1. trigonal francium protactinium fluoride (Fr2PaF6) (space group P-3m1): r2SCAN average Bader charge of Fr 0.95 e, average Bader charge of Pa 2.85 e, average Bader charge of F -0.79 e